Calculated properties

1. NaBiTi2O6 (space group C2/m): optPBE-vdW unit cell volume 313.1 Å³, number of atoms in the cell 20
2. VN (space group I4_1md): HSE06 unit cell volume 66.15 Å³, number of atoms in the cell 8
3. UTiO5 (space group P222_1): r²SCAN+rVV10 unit cell volume 185.2 Å³, number of atoms in the cell 14
4. K3Hg2PaSe6 (space group C2/m): r²SCAN+rVV10 unit-cell volume (24 atoms) 707.8 Å³, volume per atom 29.49 Å³
5. PrCdSbO (space group P4/nmm): r2SCAN cell volume V (8 atoms) 182.8 Å³, volume per atom 22.85 Å³
6. Hf4N4At3Br (space group Fmm2): r²SCAN+D3(BJ) volume of the conventional unit cell 1163 Å³, number of atoms in the cell 48, volume per atom 24.22 Å³
7. Bi2Si2O7 (space group P-3): PBE unit cell volume 233.5 Å³, number of atoms in the cell 11
8. gamma-In2S3 (space group P-3m1): r²SCAN+rVV10 conventional cell volume (Z = 1) 113.3 Å³
9. W3Ta2MoAl2 (space group Pm): EAM (force field) unit-cell volume 137.5 Å³, number of formula units Z 1
10. half-Heusler TiPtGe (space group F-43m): HSE06 unit cell volume (Z = 4) 208.7 Å³, volume per atom 17.39 Å³
11. SrGaN (space group P4/nmm): PBEsol unit-cell volume (Z = 2) 109.4 Å³
12. Cd5S4Se (space group Immm): PET-MAD-S 1.6 (machine-learned potential) unit cell volume (20 atoms) 414.6 Å³
13. Zn6S5Se (space group R3m): Stillinger-Weber (force field) cell volume (hexagonal axes) 731.7 Å³, number of formula units Z 3
14. Li3TaTe4 (space group P-43m): rSCAN volume of the unit cell 295.2 Å³, number of formula units Z 1
15. SrPbCu2O2S2 (space group P3m1): LDA volume of the unit cell 138.2 Å³, number of atoms in the cell 8
16. HoOH (space group F-43m): SevenNet-l3i5+D3(BJ) (machine-learned potential) volume of the conventional unit cell (Z = 4) 148.2 Å³, volume per atom 12.35 Å³
17. Pd3Bi5Te (space group P3m1): PBEsol unit cell volume 229.2 Å³, number of atoms in the cell 9
18. c-BAs: HSEsol unit-cell volume 107.0 Å³, number of formula units Z 4, volume per atom 13.37 Å³
19. TiMoSe3Te (space group P3m1): PBE+D3(BJ) conventional cell volume (6 atoms) 127.5 Å³, volume per atom 21.25 Å³
20. CuAu2In (space group P4/mmm): PET-OMAD-S (machine-learned potential) unit cell volume 66.38 Å³, number of atoms in the cell 4
21. GdOBr (space group P4/nmm): r2SCAN unit cell volume 132.6 Å³, number of atoms in the cell 6, volume per atom 22.10 Å³
22. SrSnTe2 (space group Cm): PET-MAD-S 1.6 (machine-learned potential) volume of the conventional unit cell 284.8 Å³, number of formula units Z 2
23. RhSeI (space group P6_3mc): PBE cell volume 166.0 Å³, number of formula units Z 2, volume per atom 27.66 Å³
24. HfTiPd6 (space group P6_3/mmc): MS2 unit cell volume 240.5 Å³, number of formula units Z 2, volume per atom 15.03 Å³